r²SCAN+rVV10 gives barium copper telluride (BaCu2Te2) (I4/mmm) a total spin moment per formula unit of 0.00 μB. DFT (r2SCAN) predicts that HfNi4Ag intermetallic (F-43m) has a total spin moment per formula unit of 0.00 μB. DFT (r2SCAN) gives lanthanum chromium oxide (La2CrO6) (C2/c) a total spin moment per formula unit of 0.00 μB. DFT (r2SCAN) gives tantalum silicide (Ta3Si2) (P4/mbm) a total spin moment per formula unit of 0.00 μB. DFT (r2SCAN) gives ScAg3In2 intermetallic (P-62m) a total spin moment per formula unit of 0.00 μB. DFT-PBE predicts that CsCl-type ammonium chloride (P-43m) has a total spin moment per formula unit of 0.00 μB. DFT-PBE predicts that BeSiN2 (beryllium silicon nitride) (P2_1/m) has a total spin moment per formula unit of 0.00 μB. DFT (r2SCAN) predicts that manganese cobalt boride (Mn5Co4B3) (Amm2) has a total spin moment per formula unit of 21.68 μB. r²SCAN+U predicts that copper ruthenium oxide (CuRuO4) (Cmmm) has a total spin moment per formula unit of 0.00 μB. r²SCAN+U predicts that strontium chromium oxide (Sr2CrO3) (Cmcm) has a total spin moment per formula unit of 0.00 μB. r²SCAN+rVV10 gives AcAgBi2 intermetallic (P4/nmm) a total spin moment per formula unit of 0.00 μB. DFT-PBEsol predicts that cubic Laves phase UMn2 (remark: doubtful) has a total spin moment per formula unit of 1.89 μB. HSE06+D3 predicts that Cd5OS4 (I-4m2) has a total spin moment per formula unit of 0.00 μB. r²SCAN+U predicts that MnHf(SO4)3 (R3c) has a total spin moment per formula unit of 0.00 μB. r²SCAN+U+rVV10 gives CoTcCl6 (P2/m) a total spin moment per formula unit of 0.00 μB. r²SCAN+U gives FeScO3 (Pm-3m) a total spin moment per formula unit of 0.00 μB.